Computed values

According to r2SCAN+rVV10, Nb$_{11.9}$Ta$_9$Ti$_9$O$_{70.1}$ glass (remark: a learned potential made the glass; this method failed its lab check; its conductivities tend to be low) has an AF thermal conductivity at 100 K of 0.408 W/m-K, an AF thermal conductivity at 150 K of 0.563 W/m-K, an AF thermal conductivity at 200 K of 0.673 W/m-K, an AF thermal conductivity at 250 K of 0.753 W/m-K, an AF thermal conductivity at 400 K of 0.887 W/m-K and an AF thermal conductivity at 500 K of 0.931 W/m-K.
At the r2SCAN level, monoclinic ZnCu$_3$Ni$_6$ in Cm shows a mean Bader charge on nickel atoms of -0.06 e, a mean Bader charge on copper atoms of 0.03 e and a mean Bader charge on zinc atoms of 0.28 e.
According to r2SCAN, α-Ga4GeO8 in C2/m has a modulus of rigidity (G) of 82 GPa and a modulus of elasticity of 214 GPa.
At the r2SCAN level, monoclinic Zn$_2$PtNi$_2$ in C2/m shows a small-sphere absorption in water over the 400–700 nm range of 18 μm²/μm³ and a small-sphere absorption in water over the 700–1350 nm range of 4.6 μm²/μm³.
According to PBEsol, Ca3MnCuO5 in Imm2 has a magnetic moment per atom of 0.37 μB per atom.
According to HSE06, a P dopant on a N site in SiN$_{1.333}$ glass (remark: this method failed its lab check in oxides; a learned potential made the glass) has a site-to-site spread (1σ) of the (+1/0) transition level above the valence band maximum of 0.59 eV.
At the PBEsol level, Na3NbSe4 in I-43m shows a CBM effective mass of 0.85 m_0.
According to r2SCAN, trigonal Nd$_2$O$_2$CN$_2$ in P$\bar{3}$m1 has a bulk modulus B$_0$ of 117 GPa.
At the r2SCAN level, MnPd2Au9 in P4/mmm shows a manganese electric field gradient (V$_{zz}$) of -0.56 ×10²¹ V/m², an asymmetry parameter η of the Mn EFG tensor of 0.00, an unsigned quadrupole coupling constant (QCC) of Mn of 4.43 MHz, a highest NQR transition frequency for Mn of 1.33 MHz, a palladium electric field gradient (V$_{zz}$) of 0.23 ×10²¹ V/m² and an asymmetry parameter η of the Pd EFG tensor of 0.00.
At the r2SCAN+rVV10 level, AgIn4SnSe8 in R3m shows a mean atomic volume of 26.5 Å^3/atom.
According to LDA, tetragonal AuKC$_2$ in P4$_2$/mmc (remark: doubtful: it relaxed to a cell whose proportions differ from the given one's by over 8%) has a softest optical mode frequency at q = 0 (negative if unstable) of 28.08 cm^-1.
At the r2SCAN level, hexagonal Ga$_3$Hf$_4$ in P6/mmm shows an interband ε$_2$ at 0.5 eV of 24, an interband ε$_2$ at 0.75 eV of 33, an interband ε$_2$ at 1 eV of 40, an interband ε$_2$ at 1.25 eV of 41, an interband ε$_2$ at 1.5 eV of 32 and an interband ε$_2$ at 2 eV of 23.
At the HSE06 level, K2NiH4 in I4/mmm (+2.25% shear strain between [001] and [100]) shows an average nearest-neighbour interatomic distance of 1.888 angstrom, a shortest Ni nearest-neighbour distance of 1.534 angstrom and a distance from nickel to the furthest atom in its first coordination sphere of 1.534 angstrom.
At the r2SCAN+SOC level, monoclinic RhTi$_2$ in C2/m shows an average DOS within approximately ±0.4 eV of the Fermi level of 0.930 states/eV per atom.
According to r2SCAN, hexagonal GaCa$_6$N$_5$ in P6$_3$/mcm (evaluated at temperature T = 600 K) has a median heat-carrier MFP of 4.0 nm, a median velocity of the phonons responsible for heat conduction of 3.8 km/s and a median heat-carrier lifetime of 1.0 ps.
At the r2SCAN with HSE06 band edges level, La$_3$Sn$_7$/BeTe(001) (remark: this method failed its lab check) shows an n-type Schottky barrier of 2.13 eV and a p-type Schottky barrier of 0.28 eV.